{"formula": "Ti2PtAl", "sg": "#123", "xc": "DFT (PBEsol)", "unit-cell volume (4 atoms) [Å³]": 62.21, "volume per atom [Å³]": 15.55}
{"formula": "MgAu2IrO4", "sg": "P2/m", "xc": "r2SCAN meta-GGA", "unit-cell volume (8 atoms) [Å³]": 101.2}